Computed values

| Formula | Symmetry | System | Method | Remark | Result |
|---|---|---|---|---|---|
| Ge$_{2}$SnSe$_{2}$Te$_{2}$ | C2/m | - | r²SCAN+rVV10 | doubtful: it relaxed to a cell whose proportions differ from the given one's by over 8% | energy of formation -0.07 eV/atom |
| CuNi$_{3}$Ir$_{3}$ | Cm | - | SevenNet-l3i5 (machine-learned potential) | - | volume 12.7 Å³/atom |
| Al$_{2}$B$_{3}$N$_{5}$ | I$\bar{4}$m2 | P = 8 GPa | HSE06+BSE | - | binding energy of the lowest direct exciton 0.332 eV; refractive index at 589 nm with excitons 2.099 |
| NaVO2 | C2/m | - | r²SCAN+U | - | highest mode slope 4.3 cm-1/GPa; highest mode Gruneisen parameter 0.94; least Gruneisen parameter of modes from 50 cm-1 0.93; bulk modulus 125 GPa |
| ScFeAg$_{2}$O$_{4}$ | P$\bar{3}$m1 | - | r²SCAN+U | - | mean spins with what they induce (Fe) 5 μB |
| Li$_{3}$NaSi$_{6}$ | Pnma | - | r2SCAN meta-GGA | - | bulk modulus 54 GPa |
| InPtEr | P$\bar{6}$2m | - | r2SCAN meta-GGA | - | states at the Fermi level per eV per atom of its element (Er 5d) 0.98; states at the Fermi level per eV per atom of its element (Pt 5d) 0.24; states at the Fermi level per eV per atom of its element (In 5s) 0.025; states at the Fermi level per eV per atom of its element (In 5p) 0.79 |
| Ag2TiV2S6 | C2/m | - | r2SCAN meta-GGA | - | electrons per atom (filled shells, S 3p) 4.7; band centre from the valence band top (filled shells, S 3p) -3.55 eV |
| Ca5Ga6O14 | Cmc21 | interstitial Cl | the study of a defect (r²SCAN, against HSE06's band edges, with one trapped carrier's self-interaction removed) | - | defect's formation energy in mid-gap, under the growth that favours it 2.22 eV; interstitial's formation energy in mid-gap, from its element 0.54 eV |
| In$_{3}$Ni$_{4}$YO$_{14}$ | R$\bar{3}$m | temperature: 300 | r²SCAN+U | - | lattice thermal conductivity in its best direction at 300 K by the Boltzmann equation in r2SCAN+U 5.12 W/(m K); mean lattice thermal conductivity with one isotope of each element at 300 K by the Boltzmann equation in r2SCAN+U 4.84 W/(m K); share of the heat-carrying phonons' scattering that is by four-phonon collisions at 300 K by the Boltzmann equation in r2SCAN+U 13.3 %; free path beyond which half of the heat is carried at 300 K by the Boltzmann equation in r2SCAN+U 20.9 nm; lattice thermal conductivity along a at 300 K by the Boltzmann equation in r2SCAN+U 4.66 W/(m K); lattice thermal conductivity along b at 300 K by the Boltzmann equation in r2SCAN+U 4.66 W/(m K) |
| L12 TiNi3 | Pm-3m | - | WC | without LO-TO splitting | top optical phonon 250 cm-1 |
| GaPt$_{5}$Mg | P4/mmm | - | r2SCAN meta-GGA | - | reflectance (450 nm) 63 %; reflectance (550 nm) 56 %; reflectance (633 nm) 60 %; reflectance (650 nm) 61 % |
| GaCd$_{2}$AgSe$_{4}$ | I$\bar{4}$2m | - | a fit to the RPA's screening (on r²SCAN's bands) | - | inverse range of the screening 1.19 Å⁻¹ |
| Ga$_{2}$MnNb$_{6}$ | P$\bar{6}$2m | - | r2SCAN meta-GGA | - | bulk modulus 166 GPa |
| HfZrO4 | Cmmm | Ta on Zr's site | DD-RSH-CAM | - | emission width at 300 K (hole capture at charge 0) 0.79 eV |
| CdMn$_{3}$Ge$_{2}$ | P6/mmm | - | HISS | doubtful | volume 20.1 Å³/atom |
| InPt$_{5}$ | C2/m | - | r2SCAN meta-GGA | - | plasma frequency 5.13 eV; rms Fermi velocity 4.04 ×10⁵ m/s; resistivity times mean free path 8.83 ×10⁻¹⁶ Ω m²; lowest plasma frequency 3.87 eV; highest plasma frequency 5.70 eV; resistivity times mean free path along best axis 7.59 ×10⁻¹⁶ Ω m² |
| CeLi$_{2}$S$_{3}$ | C2/c | - | r²SCAN shifted to the HSE06 gap | - | refractive index at long wavelengths 2.56; electronic permittivity 6.54; refractive index at 589 nm 3.00; birefringence at long wavelengths 0.129; birefringence at 589 nm 0.233; onset of direct absorption at 1 per μm 2.31 eV |
| Mg2YbSb2 | No. 164 | n-type conduction | HSE06 + spin-orbit coupling | - | highest power factor over relaxation time (300 K) 12 ×10¹⁰ W/(m K² s); highest power factor over relaxation time (600 K) 37 ×10¹⁰ W/(m K² s); highest power factor over relaxation time (900 K) 68 ×10¹⁰ W/(m K² s) |
| NbYO$_{4}$ | F$\bar{4}$3m | - | r2SCAN meta-GGA | - | lowest optical phonon at the zone centre (negative if imaginary) 47.35 cm⁻¹; mean electronic relative permittivity 2.224; long-wavelength refractive index (mean over directions) 1.492; birefringence (extraordinary less ordinary index) 0.000 |
| TiAt2Br | Amm2 | - | r²SCAN+rVV10 | - | electron mass (along c) 1.8 m_e; electron mass (along b) 4.2 m_e; electron mass (along a) 18 m_e |
| FeScF6 | R-3 | - | r²SCAN+U | - | mean electron mass 39.00 m_e |
| Sr3WN4 | Pmn21 | - | r2SCAN meta-GGA | - | mean Bader charge (Sr) 1.48 e; mean Bader charge (W) 2.37 e; mean Bader charge (N) -1.71 e |
| CdK$_{2}$GeSe$_{4}$ | Pca2$_{1}$ | - | r²SCAN+rVV10 | - | energy of formation -0.93 eV/atom |
| RuTbAsO | P4/nmm | - | r2SCAN meta-GGA | - | permittivity at 633 nm (ε1) 17; permittivity at 633 nm (ε2) 13 |
| SnMgNaCl$_{6}$ | P$\bar{3}$1c | - | HSE06 hybrid DFT | - | calculated least direct gap 3.27 eV; calculated band gap with spin-orbit coupling 0.83 eV |
| B2 IrLu | - | - | r2SCAN meta-GGA | - | elastic constant (C11) 198 GPa; elastic constant (C12) 141 GPa; elastic constant (C44) 76.7 GPa |
| a-Nb$_{2}$O$_{5}$ | - | interstitial nickel, arithmetic mean over sites | HSE06 hybrid DFT | this method failed its lab check; a learned potential made the glass | transition level above valence band (+3/+2) 1.10 eV; transition level below conduction band (+3/+2) 3.21 eV; transition level above valence band (+2/+1) 3.47 eV; transition level below conduction band (+2/+1) 0.84 eV |
| La$_{4}$SiSeS$_{2}$ | P2/m | - | r²SCAN+rVV10 | - | elastic constant (C46) 23.8 GPa |
| Fm-3m HfO2(111) on R-3m B6As(0001) | - | - | r²SCAN+rVV10 with HSE06 band edges | - | valence offset (film less substrate) -2.12 eV; conduction offset (film less substrate) -0.0777 eV |
| Pt$_{3}$P$_{2}$ | C2/c | - | r2SCAN meta-GGA | - | permittivity at 633 nm (ε1) 2.9; permittivity at 633 nm (ε2) 23 |
| CrGaSe$_{3}$ | Pnma | 600 K | r2SCAN meta-GGA | - | median speed (heat carriers along the worst direction) 1.5 km/s; median lifetime (heat carriers along the worst direction) 46 ps |